Computed values

RhGaS (Pmn21, orthorhombic), uniaxial strain ε = -2% along [010] by PET-MAD-S 1.6 (machine-learned potential) (remark: without LO-TO splitting) => highest optical phonon frequency at Γ 382 1/cm
C3H5AgOS2 (P21/c, monoclinic) by r2SCAN+rVV10 (remark: without LO-TO splitting) => highest optical phonon frequency at Γ 3148 1/cm